Calculated properties

Task: estimate the PBE result for orthorhombic BaSiOS2 (space group #19).
Answer: volume per atom 24.7 A^3/atom

Task: estimate the rSCAN result for cubic SrCa3O4 (space group #221) (remark: doubtful: it includes the strain energy of another functional's geometry).
Answer: ΔH_f -3.15 eV per atom

Q: What does PBE give for MgZnO2 (space group P-6m2)?
A: The electron band mass is 0.25 mₑ.

Q: What does r2SCAN+U+rVV10 give for orthorhombic K2CoO3 (space group #63)?
A: The max. atomic moment is 2.84 Bohr magnetons, the J_s is 0.00 T and the ferromagnetic stabilization energy relative to the lowest competing magnetic order is -332 meV per magnetic atom.

Q: What does HSE06 give for monoclinic CaO2 (calcium peroxide) (space group #15)?
A: The calculated band gap E_g is 5.27 eV.

Task: estimate the r2SCAN+rVV10 result for rhombohedral NaN3 (sodium azide) (space group #166).
Answer: volume per atom 14.0 A^3/atom

Task: estimate the PBEsol result for CaTaN2 (space group R-3m).
Answer: square-wire resistivity ρ (w = 8 nm, T = 300 K) 44.5 μΩ cm

Task: estimate the AM05 result for wurtzite ZnS (space group P63mc).
Answer: lowest Γ-point phonon frequency excluding acoustic modes (imaginary reported as negative) 70.71 cm⁻¹

Q: What does PBE give for Rb2AlF5 (space group P4/mmm)?
A: The density ρ is 3.18 g/cm3, the decomposition energy (negative if stable) is -20 meV/atom and the cohesive energy of the solid is 4.57 eV per atom.

Q: What does PBE phonon scattering with HSE06-matched bands in an energy-diffusion equation give for 1e15 cm⁻³ doped AlIn3As4 of thickness 0.5 µm?
A: The electron drift velocity at the onset of breakdown is 0.432 10⁷ cm/s.

Task: estimate the PET-MAD-S 1.6 (machine-learned potential) result for SiTi (space group Fm-3m) (-1.5% biaxial strain in the (001) plane).
Answer: lowest Γ-point phonon frequency excluding acoustic modes (imaginary reported as negative) 414.8 cm⁻¹

Task: estimate the Slack's formula on r2SCAN's elastic constants result for orthorhombic PtGeS (space group #31).
Answer: κ_lat at 300 K from Slack's equation 13.0 W/(m K)

Task: estimate the RPBE result for a (110)-oriented surface of cubic BN (boron nitride) (space group #216) (thickness t = 5.1 Å).
Answer: surface electron affinity 3.75 eV
Measurements on BN (cubic, F-43m) find a surface electron affinity of -0.3 eV.

Q: What does PBE give for trigonal SrAl2Ge2 (space group #164)?
A: The average DOS within approximately ±0.2 eV of the Fermi level is 0.116 states/eV per atom.

Task: estimate the r2SCAN+rVV10 result for YOsIrSi (space group F-43m).
Answer: B_0 209 GPa

Q: What does PBEsol give for tetragonal AlB3N4 (space group #115) (biaxially strained by -2.25% in the (100) plane)?
A: The speed of sound (longitudinal, polycrystalline) is 14.06 km/s, the S-wave velocity of the polycrystalline material is 8.457 km/s and the Debye temperature derived from elastic moduli is 1481 K.

Q: What does PBE give for anatase TiO2 (space group I41/amd) (remark: doubtful: it includes the strain energy of another functional's geometry)?
A: The ΔH_f is -3.05 eV per atom.
As measured, it has a formation enthalpy of -933.03 kJ/mol, or -3.2234 eV/atom (anatase, 298 K).

Q: What does r2SCAN+rVV10 give for MgSO3·5H2O (space group Cm)?
A: The density ρ is 1.70 g/cm3, the decomposition energy (negative if stable) is 44 meV/atom and the cohesive energy of the solid is 3.86 eV per atom.

Q: What does r2SCAN give for monoclinic LiLuOF2 (space group #11)?
A: The density ρ is 6.66 g/cm3 and the cohesive energy of the solid is 5.81 eV per atom.

Task: estimate the HSEsol result for tetragonal AgZn2AlTe4 (space group #121).
Answer: ΔH_f -0.52 eV per atom

Q: What does PET-OMat, anharmonic (SCPH), at 300 K, on a structure that the potential relaxed and DFT didn't give for hexagonal Li2AgPr3Cl12 (space group #174) (temperature: 300)?
A: The V(300 K) from SCPH with an ML potential is 23.89 A^3/atom.

Task: estimate the PBEsol result for TiVC2 (space group P4/mmm) (on the lattice of TiNbC2).
Answer: average DOS within approximately ±0.2 eV of the Fermi level 0.496 states/eV per atom and avg. Fermi velocity v_F 3.864 10⁵ m/s

Q: What does PBE give for hcp Mg (space group P63/mmc) (at 8 GPa)?
A: The lowest Γ-point phonon frequency excluding acoustic modes (imaginary reported as negative) is 159.6 cm⁻¹.

Q: What does r2SCAN+rVV10 give for CsMnH3 (space group R-3m)?
A: The density ρ is 3.78 g/cm3, the cohesive energy of the solid is 2.41 eV per atom and the electronic DOS g(E_F) is 0.16 per eV per atom.